Simulation summary

rock-salt ScN in Fm-3m
functional: rev-vdW-DF2
unit cell volume (Z = 4): 90.73 Å³
volume per atom: 11.34 Å³

N3Sc2Ti in Immm
functional: DFT (r2SCAN)
unit cell volume (12 atoms): 127.4 Å³